Calculated properties

| Crystal | Space group | Case | Method | Volume per atom [Å3/atom] |
|---|---|---|---|---|
| Co4Hf8As3P | Cm | - | r2SCAN | 17 |
| CuIrHf | Cmcm | -1.5% biaxial strain in the (010) plane | PET-MAD-S 1.6 (machine-learned potential) | 16 |